Calculated properties

the (10-11) ScPtP surface (P-62m) was studied in DFT (r2SCAN), where its γ_surf equals 1.30 J m-2.
Within DFT (r2SCAN), the (20-21) Co7Zn surface (P-6m2) is found to have a γ_surf of 2.29 J m-2.
the (110) YRuRhSn surface (F-43m) (9.2 Å thick film) was studied in hybrid DFT (HSE06) (remark: doubtful: it includes the strain energy of another functional's geometry), where its γ_surf equals 1.58 J m-2.
the (110) La2Rh2Ga surface (Cmce) (terminated by half a layer of Ga, with LaRh beneath) was studied in DFT (r2SCAN), where its γ_surf equals 1.05 J m-2.
the (111) Sr8Rh5 surface (Pm-3m) (terminated by half a layer of Rh, with 4 Sr beneath) was studied in DFT (r2SCAN), where its γ_surf equals 0.52 J m-2.
Within DFT (r2SCAN), a (0001)-oriented surface of CuAsF6 (copper(I) hexafluoroarsenate) (R-3) is found to have a γ_surf of 0.08 J m-2.
the (312) BeGa2O4 surface (I-42d) was studied in DFT (r2SCAN), where its γ_surf equals 1.64 J m-2.
Within r²SCAN+rVV10, the (0001) BeGe4Te5 surface (P3m1) (remark: may be polar) is found to have a γ_surf of 0.46 J m-2.